DFT results

HSE06+SOC gives holes in ordered Sr0.2Ca0.8Se (#12) a maximum power factor per unit relaxation time (PF/τ) at 300 K of 5.7 ×10¹⁰ W/(m K² s), a maximum power factor per unit relaxation time (PF/τ) at 600 K of 15 ×10¹⁰ W/(m K² s) and a maximum power factor per unit relaxation time (PF/τ) at 900 K of 26 ×10¹⁰ W/(m K² s).